CaGe2 (space group I4/mmm)
functional: GGA-PBEsol
cell volume: 128.4 Å³
number of atoms in the cell: 6
volume per atom: 21.41 Å³

LaMgPdGe$_2$ (space group I$\bar{4}$m2)
functional: r²SCAN
cell volume (10 atoms): 202.8 Å³

tricobalt boride (space group I$\bar{4}$)
functional: r²SCAN
cell volume: 293.8 Å³
number of atoms in the cell: 32

Ni3N (space group P6322)
functional: r²SCAN
cell volume (Z = 2): 76.80 Å³
volume per atom: 9.600 Å³

Zn2SSe (space group I-42d)
functional: PET-OMAD-S (machine-learned potential)
cell volume: 331.5 Å³
number of atoms in the cell: 16

YAgAuAl (space group F$\bar{4}$3m)
functional: r²SCAN
cell volume (Z = 4): 312.5 Å³
volume per atom: 19.53 Å³

Cu3Au-type PdAu$_3$
functional: r²SCAN
cell volume: 67.31 Å³
number of atoms in the cell: 4

NaAcS$_2$ (space group R$\bar{3}$m)
functional: HSE
cell volume (hexagonal axes, 12 atoms): 329.0 Å³

tungsten disulfide (space group P2$_1$/c)
functional: GGA-PBEsol
cell volume (12 atoms): 200.7 Å³

L12 Au$_3$Cu
functional: EAM (force field)
cell volume (4 atoms): 61.21 Å³

simple cubic tin
functional: GGA-PBEsol
cell volume: 27.92 Å³
number of atoms in the cell: 1

BaSrNiZn (space group R3m)
functional: r²SCAN+rVV10
cell volume (hexagonal axes, Z = 3): 392.0 Å³

LiSr$_2$Cu$_3$Se$_4$ (space group Pm)
functional: r²SCAN+rVV10
cell volume: 210.7 Å³
number of formula units Z: 1

Ca5LaN4 (space group C2/m)
functional: PET-OMat-S (machine-learned potential)
cell volume (Z = 2): 415.5 Å³
volume per atom: 20.77 Å³

Hf$_2$GeSiO$_8$ (space group R3m)
functional: MACE-MPA-0+D3(BJ) (machine-learned potential)
cell volume (hexagonal axes, 36 atoms): 874.7 Å³

Bi4GeSe4 (space group P-3m1)
functional: r²SCAN+rVV10
cell volume: 259.4 Å³
number of atoms in the cell: 9
volume per atom: 28.82 Å³

CaReN$_2$ (space group P4/mmm)
functional: r²SCAN
cell volume (4 atoms): 49.52 Å³

Ag$_3$PtAu$_2$ (space group C2)
functional: PET-OMat-S (machine-learned potential)
cell volume (12 atoms): 207.9 Å³
volume per atom: 17.32 Å³

ZrHf$_3$O$_8$ (space group C222)
functional: GGA-PBE
cell volume: 342.1 Å³
number of atoms in the cell: 24
volume per atom: 14.25 Å³

Y4In2O (space group P21/m)
functional: r²SCAN
cell volume (14 atoms): 370.3 Å³

PtIrSi (space group P4/nmm)
functional: HSE
cell volume: 88.78 Å³
number of formula units Z: 2

iridium trifluoride (space group C2/m)
functional: r²SCAN+rVV10
cell volume: 212.8 Å³
number of atoms in the cell: 16

Ta$_5$Mo$_2$ (space group C2/m)
functional: r²SCAN+rVV10
cell volume (14 atoms): 239.7 Å³

MoGe (space group P2$_1$3)
functional: HSE12
cell volume (Z = 4): 120.4 Å³